Computed values

Compound  Symmetry  Functional  Result
Ca₂Mg₃Pd  R3̄m, #166  optPBE-vdW  unit-cell volume (hexagonal axes, 18 atoms) 444.4 Å³
Al₆GaP₇  R3m, #160  MACE-MPA-0+D3(BJ) (machine-learned potential)  unit cell volume (hexagonal axes, Z = 3) 846.6 Å³; volume per atom 20.16 Å³